vdW-DF-cx run on trigonal Cu4Ga4Se7Te (space group #156) finished: density of states within about 0.4 eV of the Fermi level = 0.535 states/eV per atom
DFT-PBEsol run on trigonal Nb2W3Si3C8 (space group #156), Ga replacing Si (site 1 of 3), 16.7% Ga finished: density of states within about 0.4 eV of the Fermi level = 0.450 states/eV per atom
HISS run on Ni4Sn5Ge3 (space group P-43m), +1.6% uniaxial strain along [001] (remark: doubtful) finished: density of states within about 0.4 eV of the Fermi level = 0.246 states/eV per atom
DFT-PBEsol run on orthorhombic HfZrB2 (space group #38) finished: density of states within about 0.4 eV of the Fermi level = 0.606 states/eV per atom, highest zone-centre vibration of the computed cell = 634.5 cm⁻¹, energy of mixing from HfB and ZrB in the Cmcm structure = 3.783 meV/atom
r2SCAN+SOC run on CrB-type yttrium monosilicide (space group #63) finished: density of states within about 0.4 eV of the Fermi level = 0.490 states/eV per atom
DFT-PBEsol run on tetragonal Pd8Zn2Se (space group #123), P replacing Se, 1 in 4 finished: density of states within about 0.4 eV of the Fermi level = 0.669 states/eV per atom
HISS run on Ta4CrW3N4 (space group I4mm) finished: density of states within about 0.4 eV of the Fermi level = 0.217 states/eV per atom
AM05 run on trigonal Nb5V2CN6 (space group #156), P replacing N (site 2 of 6), 16.7% P finished: density of states within about 0.4 eV of the Fermi level = 0.340 states/eV per atom
DFT-HSE06 run on cubic ZrIrCo4 (space group #216) finished: density of states within about 0.4 eV of the Fermi level = 0.610 states/eV per atom, spin polarisation near the Fermi level = -37.10 %, largest spin moment on one atom = 2.171 μB
DFT-PBEsol run on SrNiS3 (space group P63/mmc) (remark: doubtful: the average over energy may be far from the value at the Fermi level itself, and can even change the other way) finished: density of states within about 0.4 eV of the Fermi level = 0.567 states/eV per atom
DFT-r2SCAN run on TaMn2Co3 (space group Cmmm) finished: density of states within about 0.4 eV of the Fermi level = 0.345 states/eV per atom, spin polarisation near the Fermi level = 66.28 %, shear modulus (Hill average) = 108.2 GPa, Young's modulus (Hill average) = 273.0 GPa, largest spin moment on one atom = 3.558 μB, Poisson's ratio (Hill average) = 0.262
DFT-PBEsol run on triclinic IrRh5Sn8 (space group #2) finished: density of states within about 0.4 eV of the Fermi level = 0.542 states/eV per atom, energy of mixing from Rh3Sn4 and Ir3Sn4 in the C2/m structure = -1.768 meV/atom
DFT (LDA) run on triclinic Ni3AuSn2Sb (space group #1) finished: density of states within about 0.4 eV of the Fermi level = 0.508 states/eV per atom
DFT-r2SCAN run on tetragonal YbFe2Ge2 (space group #139) (remark: doubtful) finished: density of states within about 0.4 eV of the Fermi level = 2.394 states/eV per atom, spin polarisation near the Fermi level = -0.22 %
HISS run on hexagonal Y3MnAl3SiGe (space group #174), spins alternating (0001) planes finished: density of states within about 0.4 eV of the Fermi level = 0.236 states/eV per atom, largest spin moment on one atom = 3.901 μB
DFT-HSE06 run on trigonal RuAl6Si2 (space group #157) finished: density of states within about 0.4 eV of the Fermi level = 0.239 states/eV per atom
DFT-HSE06 run on rhombohedral Zr2VAl3 (space group #166), neutral missing Zr atom, 24-atom cell finished: density of states within about 0.4 eV of the Fermi level = 0.436 states/eV per atom, spin polarisation near the Fermi level = 4.74 %, net spin moment of the cell = 6.02 μB, largest spin moment on one atom = 1.907 μB
mBEEF run on orthorhombic SrMg5In2 (space group #71), neutral Mg on the In site, 24-atom cell finished: density of states within about 0.4 eV of the Fermi level = 0.392 states/eV per atom
DFT-PBEsol run on hexagonal HfCr3Ge2 (space group #194), neutral missing Cr atom (7-fold site), 36-atom cell (remark: doubtful) finished: density of states within about 0.4 eV of the Fermi level = 0.657 states/eV per atom, spin polarisation near the Fermi level = -37.28 %, net spin moment of the cell = 11.17 μB, largest spin moment on one atom = 1.728 μB
DFT-HSE06 run on orthorhombic CrRh (space group #38) finished: density of states within about 0.4 eV of the Fermi level = 0.465 states/eV per atom
optB88-vdW run on Sc3SiC (space group Pm-3m), neutral C-on-Si antisite, 35-atom cell finished: density of states within about 0.4 eV of the Fermi level = 0.527 states/eV per atom
TM run on trigonal Sc3TeS2 (space group #164), -0.75% biaxial strain in the (0001) plane finished: density of states within about 0.4 eV of the Fermi level = 0.573 states/eV per atom
DFT-HSE06 run on monoclinic Mn5B2 (space group #15) finished: density of states within about 0.4 eV of the Fermi level = 0.324 states/eV per atom, spin polarisation near the Fermi level = -22.19 %, largest spin moment on one atom = 3.533 μB
DFT-PBEsol run on orthorhombic Pt3Pd3Ag3InGa2 (space group #35) finished: density of states within about 0.4 eV of the Fermi level = 0.284 states/eV per atom, shear modulus (Hill average) = 50.29 GPa, Young's modulus (Hill average) = 137.2 GPa, highest zone-centre vibration of the computed cell = 215.2 cm⁻¹, energy of mixing from PtPdAgGa and PtPdAgIn in the P4mm structure = 21.57 meV/atom, Poisson's ratio (Hill average) = 0.364
vdW-DF3-opt1 run on rhombohedral PtAgBi6 (space group #148), Au replacing Ag, 1 in 4 (remark: doubtful) finished: density of states within about 0.4 eV of the Fermi level = 0.485 states/eV per atom
optB88-vdW run on Nb3Ir (space group Pm-3n) finished: density of states within about 0.4 eV of the Fermi level = 0.785 states/eV per atom
DFT-HSE06 run on hexagonal Ti2N2S (space group #194) finished: density of states within about 0.4 eV of the Fermi level = 0.012 states/eV per atom
DFT-r2SCAN run on tetragonal Nb4Mn5Al (space group #123) finished: density of states within about 0.4 eV of the Fermi level = 0.485 states/eV per atom, spin polarisation near the Fermi level = 3.89 %, largest spin moment on one atom = 3.447 μB
r2SCAN-L run on trigonal Zr3Rh2PdAl3 (space group #157), Pt replacing Rh, 1 in 6 finished: density of states within about 0.4 eV of the Fermi level = 0.469 states/eV per atom
EV93 run on monoclinic TaMnSe5 (space group #11), +1.5% uniaxial strain along [010] (remark: not the ground state) finished: density of states within about 0.4 eV of the Fermi level = 0.301 states/eV per atom, spin polarisation near the Fermi level = 60.47 %, largest spin moment on one atom = 3.621 μB
HSEsol run on tetragonal Ti4Ag (space group #139) finished: density of states within about 0.4 eV of the Fermi level = 0.790 states/eV per atom
HISS run on monoclinic WReS2Te2 (space group #8), at 4 GPa (remark: doubtful: the result may owe much to the strain of another method's geometry) finished: density of states within about 0.4 eV of the Fermi level = 0.107 states/eV per atom